Formula & Space group & Method & Product of λ and the phonons' mean square energy in r2SCAN, with any correction for spin-orbit coupling [meV²] & Logarithmic mean energy of the phonons that couple [meV] \\
\hline
Tm$_{4}$BS$_{3}$ & No. 65 & r²SCAN & 230 & 20.2 \\
CsCl-type AgY & - & r²SCAN & 46 & 9.2 \\